DFT results

Compound	Space group	Case	Functional	Result	measured
Ti2AlN	#194	-	B3LYP	T_Debye 737 K	Debye temperature 761 K (211 MAX phase, calorimetric)
Y2WO6	#19	-	HSE06 hybrid DFT	calculated lowest direct bandgap 4.86 eV; calculated band gap including spin-orbit coupling 4.78 eV; calculated Eg^dir (with SOC) 4.81 eV	-
CuCl (110) grown on CuInS2 (110)	-	-	r²SCAN+rVV10	work per unit area to separate the interface into two free surfaces 0.826 J/m2; shortest interfacial contact distance 2.19 Å; interface dipole Δ 0.0515 eV	-
MgHg2Zn2S5	#20	-	HSE12s	calculated direct gap Eg,dir 1.840 eV	-
BaMgRhIn2	#123	-	r2SCAN meta-GGA	avg. Bader charge (Ba) 1.07 e; avg. Bader charge (Mg) 1.30 e; avg. Bader charge (Rh) -2.02 e; avg. Bader charge (In) -0.17 e	-
LaPd	#11	-	DFT-LDA	volume 23.8 Å^3/atom	-
Pt2CoAl3	P4/mmm	-	r2SCAN meta-GGA	volume 13.3 Å^3/atom	-
Rb2(N3)I	#127	-	r²SCAN+rVV10	∂Eg/∂p 140 meV/GPa; calculated change in band gap per unit volumetric strain -2.74 eV; calculated derivative of the smallest direct gap with respect to ln V -2.74 eV; modulus of hydrostatic compression 19.5 GPa	-
AuAl5Te8	#111	at 300 K	r²SCAN+rVV10	median velocity of phonons carrying heat along the worst-conducting direction 1.0 km/s; median τph (heat carriers, lowest-κ direction) 25 ps	-
Ta4C2SiGe	#187	-	HSE06 hybrid DFT	formation energy -0.62 eV/atom	-
Co3Mn(PO4)4	#6	-	r²SCAN+U shifted to the HSE06 gap	refractive index extrapolated to infinite wavelength 1.99; high-frequency relative permittivity 3.97; RI at 589 nm 2.16; birefringence in the long-wavelength limit 0.189; birefringence at 589 nm 0.225; direct absorption onset at α = 1 μm⁻¹ 2.34 eV	-
Y2Br3	C2/m	-	r²SCAN+rVV10	magnetization M 0.00 Bohr magnetons per atom	-
HfZrNiSi3	#38	on the lattice of HfTiNiSi3	r2SCAN meta-GGA	lowest ω_opt(Γ) (< 0 if imaginary) 125.2 1/cm	-
Th2Se3	#62	-	r²SCAN+rVV10	DOS at the Fermi level (SOC included) 0.46 per eV per atom	-
Ta2Te3 (20-1) grown on Cu (100), coincidence cell 2	-	-	r²SCAN+rVV10	work per unit area to separate the interface into two free surfaces 1.09 J/m2; shortest interfacial contact distance 2.55 Å; work function difference (film minus the substrate) 0.227 eV	-
K3NaIn2Br6	#12	-	r²SCAN+rVV10	formation energy -1.50 eV/atom	-